First-principles data

DFT-LDA gives tetragonal Ta-Ru compound Ta₂Ru₃ (space group I4/mmm) (remark: doubtful: it includes the strain energy of another functional's geometry) an enthalpy of formation of -0.2 eV per atom.
r2SCAN+rVV10 gives rhombohedral Cs₈I₄Cl₃F (space group R3̄m) a cesium 5p occupation number per atom of 6.0, an occupied Cs 5p band centre relative to the VBM of -7.09 eV, an iodine 5p occupation number per atom of 5.7, an occupied I 5p band centre relative to the VBM of -0.50 eV, a chlorine 3p occupation number per atom of 5.8 and an occupied Cl 3p band centre relative to the VBM of -1.56 eV.